First-principles data

Calculations on Sm2BaO4 (Pnma, orthorhombic) with r²SCAN yield a Ba a-axis RMS displacement at 298 K of 0.083 Å, a r.m.s. amplitude of vibration of barium parallel to the b axis at 298 K of 0.083 Å, a u_rms,∥c(Ba, 298 K) of 0.088 Å, a Sm a-axis RMS displacement at 298 K of 0.073 Å, a r.m.s. amplitude of vibration of samarium parallel to the b axis at 298 K of 0.064 Å and a u_rms,∥c(Sm, 298 K) of 0.070 Å.
With r²SCAN, we obtain for Zr3SbN (Cmcm, orthorhombic) (remark: metallic, and in good metals electrons carry most of the heat) an electronic thermal conductivity LσT at 300 K (Wiedemann–Franz) of 13 W/(m K), a ratio of bulk to shear moduli (K/G) of 2.09, a vl of 5.75 km/s, a transverse speed of sound of 3.11 km/s, a mean sound velocity vm of 3.47 km/s, a characteristic Debye temperature Θ of 392 K and a κL,min of 0.96 W/(m K).
Calculations on VSe4 (C2/c, monoclinic) with r2SCAN+rVV10 yield a V a-axis RMS displacement at 298 K of 0.110 Å, a r.m.s. amplitude of vibration of vanadium parallel to the b axis at 298 K of 0.117 Å, a u_rms,∥c(V, 298 K) of 0.116 Å, a Se a-axis RMS displacement at 298 K of 0.129 Å, a r.m.s. amplitude of vibration of selenium parallel to the b axis at 298 K of 0.139 Å and a u_rms,∥c(Se, 298 K) of 0.139 Å.
With DD-RSH-CAM, we obtain for F on O's site in Sr6Al7O16F (I-42d) (site 16e at 0.07 0.19 0.31) (remark: further charges may be stable) a (+1/-1) defect level above the top of the valence band of 6.79 eV and a (+1/-1) defect level below the bottom of the conduction band of 0.91 eV.
Calculations on monoclinic AlGa3N4 (010) [wurtzite (11-20)] on an orthorhombic Bi2SiO5 (100) substrate with r2SCAN+rVV10 yield a shortest distance across the interface of 1.79 Å.
With r2SCAN+U+rVV10, we obtain for VInCsBr6 (P312, trigonal) an in-plane (ab) electron effective mass of 1.0 m₀ and a me* along c of 0.96 m₀.
Calculations on CuNaS2 (Pnnm, orthorhombic) with r²SCAN yield a density of 3.18 g/cm³, an energy relative to competing phases of 33 meV per atom and a cohesive energy per atom of 3.35 eV/atom.
Calculations on AlPd3La3 (Cmcm, orthorhombic) with r²SCAN yield an average volume of lanthanum atoms by Bader partitioning of 23.9 Å³, an average volume of palladium atoms by Bader partitioning of 26.6 Å³ and an average volume of aluminum atoms by Bader partitioning of 17.0 Å³.
With LDA, we obtain for Cu2RhW (P4/mmm, tetragonal) a formation energy of 0.33 eV/atom.
Calculations on the NbUC2(10-14) surface (R-3m, rhombohedral) with PBEsol yield a surface energy of 1.94 J/m².
With r2SCAN+rVV10 with HSE06 band edges, we obtain for Fm-3m CdO(100) on P42/mnm SnO2(100), fit 2 a band offset VBM(CdO) − VBM(SnO2) of 1.43 eV and a band offset CBM(CdO) − CBM(SnO2) of -0.546 eV.
With r²SCAN, we obtain for Ga2Ir3Mg3 (Immm, orthorhombic) an intraband plasma frequency of 4.57 eV, a root mean square (RMS) electron velocity on the Fermi surface of 6.40 ×10⁵ m/s, a smallest intraband plasma frequency of 3.29 eV and a maximum plasma frequency of 5.23 eV.
Calculations on YNi2Ge2 (P4/nmm) with r²SCAN yield an average QTAIM charge of Y of 1.75 e, an average QTAIM charge of Ni of -0.51 e and an average QTAIM charge of Ge of -0.37 e.
With HSE06, we obtain for Cd on Ge's site in amorphous GeO2 (mean over sites) (remark: this method missed its lab check; a learned potential made the glass) a vertical charge transition level above the VBM, charge -1 to -2 of 5.00 eV, an E_CBM − ε_vert(-1→-2) of 0.22 eV, a vertical charge transition level above the VBM, charge -2 to -1 of 1.81 eV and an E_CBM − ε_vert(-2→-1) of 3.41 eV.
With r²SCAN, we obtain for AlRu6Zr5 (Immm, orthorhombic) a cell volume per atom of 16.7 Å³ per atom.
Calculations on the (101) surface of CeCuSb2 (P4/nmm) (ending in Sb over CuSb) with r²SCAN yield a work function of 4.34 eV.